Computed values

Task: estimate the DFT-r2SCAN result for Au2CuAl in Cmmm.
Answer: unit cell volume (Z = 2) 121.5 Å³

Task: estimate the DFT-PBE result for WMoC2 in P-3m1.
Answer: volume of the conventional unit cell 42.20 Å³, number of formula units Z 1 and volume per atom 10.55 Å³

Task: estimate the DFT-PBE result for Cd4SSeTe2 in P3m1.
Answer: conventional cell volume 256.3 Å³ and number of formula units Z 1

Q: What does DFT-PBE give for zinc-blende cadmium(II) selenide in F-43m?
A: The unit cell volume (8 atoms) is 238.0 Å³ and the volume per atom is 29.75 Å³.

Q: What does DFT-r2SCAN give for CuSiB6 in Cmce?
A: The unit cell volume (Z = 8) is 569.6 Å³.

Task: estimate the vdW-DF-cx result for TiCoAgAl in I-4m2.
Answer: conventional cell volume 114.8 Å³ and number of formula units Z 2

Q: What does DFT-PBEsol give for CdHgS2 in R3m?
A: The cell volume V (hexagonal axes) is 600.8 Å³ and the number of atoms in the cell is 24.

Task: estimate the DFT-PBE result for Cs2NaInBi2 in Ibam.
Answer: unit cell volume 1037 Å³ and number of atoms in the cell 24

Task: estimate the DFT-HSE06 result for CuAl4GaO8 in R3m.
Answer: conventional cell volume (hexagonal axes, Z = 3) 395.8 Å³

Task: estimate the r²SCAN+SOC result for SrMgAu2Al2 in P-3m1.
Answer: volume of the unit cell 129.3 Å³ and number of atoms in the cell 6

Task: estimate the vdW-DF2 result for BaSrZn2SiAl in P3m1.
Answer: conventional cell volume 173.4 Å³ and number of formula units Z 1

Q: What does DFT-r2SCAN give for SrTaS3 in Pnma?
A: The unit cell volume is 424.8 Å³, the number of atoms in the cell is 20 and the volume per atom is 21.24 Å³.

Task: estimate the r²SCAN+rVV10 result for Hg2Sn in Fm-3m.
Answer: conventional cell volume (12 atoms) 331.7 Å³

Task: estimate the DFT-PBEsol result for Sr3Al3Si2NbO14 in P321.
Answer: unit-cell volume 292.6 Å³ and number of formula units Z 1

Q: What does r²SCAN+rVV10 give for LuY2ScCl6 in Cm?
A: The volume of the unit cell (Z = 2) is 489.8 Å³.

Task: estimate the r²SCAN+rVV10 result for BaLaAuSe2S in Cmcm.
Answer: unit cell volume 649.0 Å³ and number of formula units Z 4

Q: What does TM give for Ta3Au in Cmmm?
A: The volume of the unit cell (8 atoms) is 140.1 Å³.

Task: estimate the DFT-r2SCAN result for aluminium antimonide in P63/mmc.
Answer: unit cell volume (4 atoms) 93.43 Å³

Task: estimate the optB88-vdW result for aluminium sulphide in C2/m.
Answer: volume of the conventional unit cell (Z = 4) 364.0 Å³

Task: estimate the r²SCAN+rVV10 result for C10H7CuN7O in P-1.
Answer: unit-cell volume 547.6 Å³ and number of atoms in the cell 52

Q: What does DFT-HSE06 give for Ti3VCr2N6 in C2/m?
A: The cell volume V is 220.9 Å³ and the number of atoms in the cell is 24.

Task: estimate the DFT-r2SCAN result for Li2TmTl5 in P4/mmm.
Answer: volume of the conventional unit cell (8 atoms) 187.4 Å³

Q: What does DFT-HSE06 give for InSiS3 in R-3?
A: The unit-cell volume (hexagonal axes) is 735.0 Å³, the number of atoms in the cell is 30 and the volume per atom is 24.50 Å³.

Q: What does DFT-PBEsol give for Hf4PdAg in P4/mmm?
A: The volume of the conventional unit cell (6 atoms) is 116.3 Å³.

Task: estimate the DFT-r2SCAN result for CoFeAlSe4 in P4122.
Answer: unit cell volume 549.9 Å³, number of atoms in the cell 28 and volume per atom 19.64 Å³

Q: What does r²SCAN+U give for Fe3VO7 in R3m?
A: The cell volume (hexagonal axes) is 408.2 Å³, the number of formula units Z is 3 and the volume per atom is 12.37 Å³.

Q: What does LAK give for LuGaO3 in P63/mmc?
A: The unit cell volume (Z = 2) is 122.7 Å³.

Q: What does optB88-vdW give for normal spinel magnesium orthostannate?
A: The unit cell volume (56 atoms) is 660.9 Å³.

Q: What does PBE+D3 give for Cu3P in P63/mmc?
A: The unit-cell volume is 98.00 Å³ and the number of atoms in the cell is 8.

Q: What does MACE-MPA-0 (machine-learned potential) give for Mn5CdSe in P4/mmm?
A: The volume of the conventional unit cell is 109.0 Å³ and the number of formula units Z is 1.

Q: What does DFT-r2SCAN give for Mg47Zn6SnN36 in Cm?
A: The unit-cell volume is 2254 Å³ and the number of atoms in the cell is 180.

Q: What does DFT-PBEsol give for Sr2CuZn in R3m?
A: The cell volume V (hexagonal axes, Z = 3) is 376.5 Å³ and the volume per atom is 31.37 Å³.